| formula | space group | functional | result |
|---|---|---|---|
| C3H3N7S3 | P-1 | r2SCAN+D3(BJ) | unit cell volume 432.8 Å³; number of atoms in the cell 32 |
| HfPdPb | F-43m | SOGGA11-X | unit cell volume (12 atoms) 263.9 Å³ |
| SrZrNi2Sb2 | R3m | MACE-MPA-0 (machine-learned potential) | unit cell volume (hexagonal axes) 411.4 Å³; number of formula units Z 3; volume per atom 22.86 Å³ |
| ZnSnN₂ | Ima2, orthorhombic | PET-OMat-S+D3(BJ) (machine-learned potential) | cell volume V 436.6 Å³; number of formula units Z 8 |
| TiTaAl₂ | I4/mmm, tetragonal | PBEsol | volume of the conventional unit cell 127.8 Å³; number of formula units Z 2; volume per atom 15.97 Å³ |
| Pd₆ZnAl | Cmmm, orthorhombic | r2SCAN | unit cell volume 233.6 Å³; number of atoms in the cell 16 |
| SnCSi₆ | P4̄2m, tetragonal | PBE | cell volume V 152.0 Å³; number of formula units Z 1; volume per atom 18.99 Å³ |
| rock-salt AgCl | Fm3̄m, cubic | r2SCAN+rVV10 | volume of the unit cell 166.3 Å³; number of formula units Z 4 |
| Nb₂V₂C₃ | C2/m, monoclinic | r2SCAN | unit cell volume 159.6 Å³; number of atoms in the cell 14 |
| L21 TiFe₂Si | - | BEEF-vdW | cell volume V 184.4 Å³; number of atoms in the cell 16 |
| ReRu | Pm3̄m, cubic | MACE-MPA-0 (machine-learned potential) | volume of the conventional unit cell 29.59 Å³; number of atoms in the cell 2; volume per atom 14.79 Å³ |
| Ni3Si | I4/mmm | r2SCAN+rVV10 | volume of the conventional unit cell (8 atoms) 82.89 Å³ |
| ZnCuO₂ | P4/mmm, tetragonal | rev-vdW-DF2 | cell volume V 38.73 Å³; number of atoms in the cell 4; volume per atom 9.682 Å³ |
| BiMn2O5 | Pbam | vdW-DF-cx | volume of the unit cell 363.8 Å³; number of atoms in the cell 32; volume per atom 11.37 Å³ |
| BaLaNi₂As₂ | P3̄m1, trigonal | PBEsol | unit cell volume 128.8 Å³; number of atoms in the cell 6 |
| Sc₂NiAl₄Ge₂ | I4/mmm, tetragonal | PET-OMat-S (machine-learned potential) | cell volume V (Z = 2) 309.5 Å³; volume per atom 17.20 Å³ |